1. ZrTaNbN (space group P4/nmm): PET-OMat-S (machine-learned potential) cell volume V (8 atoms) 124.2 Å³
2. Hf6Co4SiGe5 (space group Cm): r2SCAN cell volume V 501.3 Å³, number of atoms in the cell 32
3. KSm(SO4)2 (space group P-1): r2SCAN cell volume V 326.4 Å³, number of atoms in the cell 24
4. AlB7P8 (space group Pmm2): r2SCAN+D3(BJ) cell volume V (16 atoms) 270.2 Å³
5. ZrTi3Co4 (space group P4/mmm): r2SCAN cell volume V 113.2 Å³, number of atoms in the cell 8
6. MoCrB2 (space group Amm2): r2SCAN cell volume V 74.56 Å³, number of atoms in the cell 8
7. titanium monohydride (space group I-4m2): PBEsol cell volume V 37.92 Å³, number of atoms in the cell 4
8. barium oxide (space group P63/m): LDA cell volume V 360.0 Å³, number of atoms in the cell 12, volume per atom 30.00 Å³